First-principles data

Compound	Symmetry	Theory	Largest linear electro-optic coefficient [pm/V]	Maximum electro-optic figure of merit n³r [pm/V]	Largest electro-optic n³r normalised to the permittivity along the field [pm/V]
Nb1 Rh2 Sb2 Y1	Pmn2₁, orthorhombic	r2SCAN	0.86	59.5	2.58